Simulation summary

Within r2SCAN, Ca2Pd2ZnGa (Ibam) is found to have a Fermi-level density of states of 0.49 per eV per atom.
La2Pd2Ga (C2/m) was studied in r2SCAN, where its Fermi-level density of states equals 0.78 per eV per atom.
BaNi2InSn (P4/nmm) was studied in r2SCAN, where its Fermi-level density of states equals 0.78 per eV per atom.
La2PdZn3Ge4 (P-4m2) was studied in r2SCAN, where its Fermi-level density of states equals 0.30 per eV per atom.